First-principles data

| crystal | space group | functional | computed energy band gap [eV] |
|---|---|---|---|
| MgCdS<sub>2</sub> | P3m1 | HSEsol | 2.97 |